Computed values

Task: estimate the PBEsol result for Si: the Si(001) surface with 2 F added, structure ab379c.
Answer: E − E_start -0.08 eV